DFT results

At the GGA-PBEsol level, tetragonal TiAgCu (space group No. 107) shows a mean ρ_0 × λ over crystal directions of 19.79 10⁻¹⁶ Ω m², a (ρλ)_ab of 16.89 10⁻¹⁶ Ω m² and a product of resistivity and electron mean free path along the c direction of 30.17 10⁻¹⁶ Ω m².